| formula | symmetry | theory | result |
|---|---|---|---|
| BaCeAuSe2S | Cmcm, no. 63 | r2SCAN+rVV10 | energy of formation -1.80 eV/atom |
| Ag3Au5 | Pmm2, no. 25 | DFT (r2SCAN) | theoretical band gap with spin-orbit coupling 0.00 eV |
| Y3Rh2Zn9 | Immm, no. 71 | DFT (r2SCAN) | volume 17.2 Å³/atom |
| BaNi6P2 | P4/mmm, no. 123 | DFT (r2SCAN) | plasma frequency 3.08 eV; rms Fermi velocity 2.46 ×10⁵ m/s; resistivity times mean free path 15.6 ×10⁻¹⁶ Ω m²; lowest plasma frequency 2.14 eV; highest plasma frequency 3.46 eV; resistivity times mean free path along best axis 11.9 ×10⁻¹⁶ Ω m² |